Simulation summary

## Fe0.68Co0.19B0.13 glass
r2SCAN results
remark: a learned potential made the glass
density: 7.668 g cm⁻³
average coordination number: 12.38
average bond distance: 2.506 angstrom
energy of formation from the elements: 0.043 eV atom⁻¹

## In2AlN3 in I-4m2, +1.5% biaxial strain in the (001) plane
GW (G0W0 from r²SCAN) results
calculated min. direct gap: 1.401 eV